DFT results

Compound & Symmetry & Theory & Result \\
\hline
tetragonal Eu₄NaS₅ & I4/m, No. 87 & r2SCAN+rVV10 & partial DOS of Eu 5d states at EF per eV and Eu atom 0.066; partial DOS of Eu 4f states at EF per eV and Eu atom 2.60; partial DOS of S 3p states at EF per eV and S atom 0.092 \\
monoclinic BaPdZn₁₁ & C2/m, No. 12 & r2SCAN & partial DOS of Ba 5d states at EF per eV and Ba atom 1.28; partial DOS of Pd 4d states at EF per eV and Pd atom 0.27; partial DOS of Zn 3d states at EF per eV and Zn atom 0.008 \\
CrMnAl2 & P4mm & r2SCAN & partial DOS of Cr 3d states at EF per eV and Cr atom 0.91; partial DOS of Mn 3d states at EF per eV and Mn atom 0.60; partial DOS of Al 3p states at EF per eV and Al atom 0.15 \\
tetragonal MnNi₃P₄Y₂ & P4̄m2, No. 115 & r2SCAN & partial DOS of Y 4d states at EF per eV and Y atom 0.19; partial DOS of Mn 3d states at EF per eV and Mn atom 0.55; partial DOS of Ni 3d states at EF per eV and Ni atom 0.40; partial DOS of P 3p states at EF per eV and P atom 0.19 \\
tetragonal FeZnZr₄ & P4/mcc, No. 124 & r2SCAN & partial DOS of Zr 4d states at EF per eV and Zr atom 1.15; partial DOS of Fe 3d states at EF per eV and Fe atom 0.53; partial DOS of Zn 3d states at EF per eV and Zn atom 0.016 \\
Co6CuGa5 & Immm & r2SCAN & partial DOS of Co 3d states at EF per eV and Co atom 0.57; partial DOS of Cu 3d states at EF per eV and Cu atom 0.27; partial DOS of Ga 4s states at EF per eV and Ga atom 0.008; partial DOS of Ga 4p states at EF per eV and Ga atom 0.087 \\
cubic Ge₆Rh₇Y₄ & Im3̄m, No. 229 & r2SCAN & partial DOS of Y 4d states at EF per eV and Y atom 0.57; partial DOS of Rh 4d states at EF per eV and Rh atom 0.47; partial DOS of Ge 4s states at EF per eV and Ge atom 0.033; partial DOS of Ge 4p states at EF per eV and Ge atom 0.35 \\
orthorhombic Au₂SbSr & Cmcm, No. 63 & r2SCAN & partial DOS of Sr 4d states at EF per eV and Sr atom 0.40; partial DOS of Au 5d states at EF per eV and Au atom 0.14; partial DOS of Sb 5s states at EF per eV and Sb atom 0.023; partial DOS of Sb 5p states at EF per eV and Sb atom 0.76 \\